{"formula": "hexagonal PtSb(10-11) contact to cubic SiC2N4(100)", "xc": "r2SCAN+rVV10 with HSE06 band edges", "remark": "this method failed a lab check: a barrier's change between two metals on one substrate", "Ec − EF at the interface [eV]": 3.30, "EF − Ev at the interface [eV]": 2.26}
{"formula": "NbPtSi on AlGaAs2(001)", "xc": "r2SCAN with HSE06 band edges", "remark": "this method failed its lab check", "Ec − EF at the interface [eV]": 0.95, "EF − Ev at the interface [eV]": 0.79}
{"formula": "Ru(0001) coating on zircon-type ZrSiO4(101)", "xc": "r2SCAN+rVV10 with HSE06 band edges", "Ec − EF at the interface [eV]": 2.97}
{"formula": "a-Y0.7Ti0.3O1.41N0.16 gate dielectric on GaN", "xc": "r2SCAN with hybrid band edges", "remark": "a learned potential made the glass; this method failed a lab check: barrier for electrons", "barrier height for electrons going from GaN to Y0.7Ti0.3O1.41N0.16 [eV]": 1.159}